When Ba13Au14Bi14 in P-3 is calculated with r2SCAN, the volume of the conventional unit cell (41 atoms) is 1389 Å³.

We ran PET-OMAD-S (machine-learned potential) on Lu₂AlGaW₂O₁₂ in P3̄ and found that its volume of the unit cell (18 atoms) is 209.6 Å³.